First-principles data

Calculations on cubic RuTi$_{3}$ (Fm$\bar{3}$m, No. 225) with DFT-r2SCAN (remark: doubtful: the cells may be in different spin or electronic states, so their differences needn't come from the stated change) yield a cell volume of 246.5 Å³ and a number of atoms in the cell of 16. With r2SCAN+rVV10, we obtain for orthorhombic indium (Cmcm, No. 63) a volume of the unit cell (4 atoms) of 105.0 Å³ and a volume per atom of 26.26 Å³.